Calculated properties

1. Mg4Cu3AgAl4 (P2/m): GGA-PBEsol unit-cell volume 193.2 Å³, number of atoms in the cell 12, volume per atom 16.10 Å³